DFT results

Y<sub>4</sub>InC<sub>2</sub>Bi (P-6m2) by DFT-r2SCAN => mean Bader effective charge Q<sub>B</sub> of Y 1.72 e, mean Bader effective charge Q<sub>B</sub> of In -1.21 e, mean Bader effective charge Q<sub>B</sub> of C -2.32 e, mean Bader effective charge Q<sub>B</sub> of Bi -1.02 e
CaTiTeO6 (P312) by DFT-r2SCAN => shortest Te–O distance 1.93 Å, shortest Ti–O distance 1.97 Å, shortest Ca–O distance 2.40 Å
CsBaCrN<sub>3</sub> (Cmce) by DFT-HSE06 => theoretical minimum direct energy gap 1.63 eV
Y<sub>3</sub>BiS<sub>6</sub> (R-3) by DFT-HSE06 => theoretical minimum direct energy gap 3.04 eV, bandgap calculated with spin–orbit coupling (SOC) 2.14 eV, theoretical minimum vertical band gap in the presence of SOC 2.36 eV
PdCuZnGa (F-43m) by DFT-r2SCAN => mean Bader basin volume V<sub>Bader</sub> of Pd 17.2 Å³, mean Bader basin volume V<sub>Bader</sub> of Cu 12.5 Å³, mean Bader basin volume V<sub>Bader</sub> of Zn 11.6 Å³, mean Bader basin volume V<sub>Bader</sub> of Ga 12.9 Å³
Y3CoO6 (Cmc21) by DFT-HSE06 => heat of formation -3.1 eV/atom
CaAu<sub>4</sub>Ga<sub>2</sub> (I4/mmm) by DFT-r2SCAN => N(E<sub>F</sub>) 0.30 per eV per atom
SrCu2Sn2 (P4/nmm) by DFT-r2SCAN => shortest Cu–Sn distance 2.61 Å, shortest Sr–Cu distance 3.44 Å
orthorhombic SiSe<sub>2</sub> (010) with a cubic ThN (100) overlayer by r2SCAN+rVV10 with HSE06 band edges (remark: this method failed a lab check: a barrier's change between two metals on one substrate) => n-type SBH 0.37 eV, p-type SBH 2.29 eV
tin(II) sulfide (SnS) (P3m1), under biaxial strain of +1.5% in the (0001) plane, other dimensions fixed by B3LYP => theoretical smallest valence-to-conduction band gap at the same k-point 2.240 eV; vs expt.: unstrained SnS (orthorhombic, Pnma): smallest direct gap 1.3 eV (approximate)
Heusler Co<sub>2</sub>TaGa by DFT-r2SCAN => magnetic moment 0.5 μB per atom
BaSi(PO<sub>4</sub>)<sub>2</sub> (C2/m), hole-type charge carriers by HSE06 + SOC => peak thermoelectric power factor per relaxation time at 300 K 17 ×10¹⁰ W/(m K² s), peak thermoelectric power factor per relaxation time at 600 K 28 ×10¹⁰ W/(m K² s), peak thermoelectric power factor per relaxation time at 900 K 34 ×10¹⁰ W/(m K² s)